Computed values

Task: estimate the PET-MAD-S 1.6 (machine-learned potential) result for rhombohedral Zn2Hg2SSe3 (R3m, no. 160).
Answer: cell volume (hexagonal axes) 604.6 Å³ and number of formula units Z 3

Task: estimate the r2SCAN meta-GGA result for orthorhombic InGa2AlP2As2 (Fmm2, no. 42).
Answer: unit-cell volume 729.1 Å³ and number of formula units Z 4

Q: What does DFT (PBEsol) give for tetragonal Pb2HfTiO6 (I4/m, no. 87)?
A: The conventional cell volume (20 atoms) is 256.7 Å³.

Task: estimate the r2SCAN meta-GGA result for orthorhombic La2NiFeSi4 (Amm2, no. 38).
Answer: unit cell volume (Z = 2) 292.9 Å³

Task: estimate the PET-OMat-S (machine-learned potential) result for cubic NiFe2 (Fm-3m, no. 225).
Answer: unit-cell volume 162.1 Å³ and number of formula units Z 4

Q: What does DFT (PBEsol) give for rhombohedral Cd2AlIn3O8 (R-3m, no. 166)?
A: The cell volume V (hexagonal axes, 42 atoms) is 544.4 Å³ and the volume per atom is 12.96 Å³.

Task: estimate the N12 result for 3C-AlN.
Answer: unit cell volume 80.87 Å³ and number of formula units Z 4

Q: What does WC give for orthorhombic NbP2 (Immm, no. 71)?
A: The volume of the unit cell (Z = 4) is 190.9 Å³ and the volume per atom is 15.91 Å³.